Calculated properties

Cd₂ZnSe₂S [No. 36], anion: S
functional: r2SCAN+rVV10
energy of hydrolysis to H2S: 0.40 eV per H₂O